DFT results

When AgGa (Pmmn) is calculated with r2SCAN, the volume of the unit cell (4 atoms) is 67.84 Å³ and the volume per atom is 16.96 Å³.
When Cd2SnSe2Te (Imm2) is calculated with PET-OMat-S (machine-learned potential), the cell volume V is 320.4 Å³ and the number of formula units Z is 2.
When Ca4Mg3H14 (P-62m) is calculated with r²SCAN+rVV10, the unit cell volume (21 atoms) is 227.0 Å³ and the volume per atom is 10.81 Å³.
When ZrNF (Fdd2) is calculated with r2SCAN, the volume of the unit cell is 602.4 Å³ and the number of formula units Z is 16.